{"compound": "Na₄Co₃PaO₈", "space_group": "#12", "method": "r2SCAN+U", "electron density of states mass [m_e]": 13, "effective density of conduction states at 300 K [per cm³]": 1.2e+21, "distance to the next conduction band of its spin [eV]": 0.18, "distance to the conduction bottom of the other spin [eV]": 1.89, "hole mass [m_e]": 1.3, "hole density of states mass [m_e]": 1.6}
{"compound": "TaMoO₄", "space_group": "#109", "method": "DFT (r2SCAN)", "largest atomic moment [μB]": 1.53, "magnetisation [T]": 0.00, "lead of parallel spins over the best other order [meV per magnetic atom]": -45}
{"compound": "Hf2SbTe2", "space_group": "P21/m", "method": "r2SCAN+rVV10", "absorption of a small sphere in water (400 to 700 nm) [μm²/μm³]": 15, "absorption of a small sphere in water (700 to 1350 nm) [μm²/μm³]": 7.9}
{"compound": "BaCdPuO₅", "space_group": "#15", "method": "DFT (r2SCAN)", "energy above hull [meV/atom]": 95, "cohesive energy [eV/atom]": 5.06, "density [g/cm³]": 6.75, "formation energy with spin-orbit coupling [eV/atom]": -2.546}